Calculated properties

r2SCAN predicts that AuBiO₂ (space group P2₁/m, no. 11) has a computed hydrostatic deformation potential of the gap (dE_g/dlnV) of 3.20 eV and a computed derivative of the smallest direct gap with respect to ln V of 3.89 eV.